{"compound": "tetragonal TiTa2B2 (titanium tantalum boride)", "space_group": "P4/mbm", "method": "PBEsol+DMFT at 600 K with a fixed double counting, paramagnetic", "paramagnet's gap by DMFT [eV]": 0.0, "mass enhancement by DMFT": 1.10, "electronic heat capacity coefficient γ by DMFT, per formula unit [mJ/(mol K²)]": 8.0, "largest instantaneous local moment along one axis by DMFT [μB]": 1.58, "paramagnet's largest lasting local moment along one axis by DMFT [μB]": 0.20}
{"compound": "trigonal Fe7Si2 (iron silicide)", "space_group": "P-3m1", "system": "u: 6.2, double counting: fixed, bands: pbesol, kelvin: 600", "method": "PBEsol+DMFT at 600 K with U = 6.2 eV and a fixed double counting, paramagnetic", "paramagnet's gap by DMFT [eV]": 0.0, "paramagnet's largest lasting local moment along one axis by DMFT [μB]": 2.30, "largest instantaneous local moment along one axis by DMFT [μB]": 2.61}
{"compound": "tetragonal intermetallic HfCr9", "space_group": "P4/mmm", "system": "double counting: fixed, bands: r2scan, kelvin: 600", "method": "r2SCAN+DMFT at 600 K with a fixed double counting, paramagnetic", "paramagnet's gap by DMFT [eV]": 0.0, "mass enhancement by DMFT": 1.27, "electronic heat capacity coefficient γ by DMFT, per formula unit [mJ/(mol K²)]": 14.7, "paramagnet's largest lasting local moment along one axis by DMFT [μB]": 0.27, "largest instantaneous local moment along one axis by DMFT [μB]": 1.99}
{"compound": "orthorhombic Mn2B", "space_group": "Fddd", "method": "r2SCAN+DMFT at 600 K with a fixed double counting, paramagnetic", "paramagnet's gap by DMFT [eV]": 0.0, "instantaneous local moment by DMFT [μB]": 2, "lasting local moment by DMFT [μB]": 0.43, "expt.": "Mn2B (phase not stated): band gap = 0 eV (a metal, no gap)"}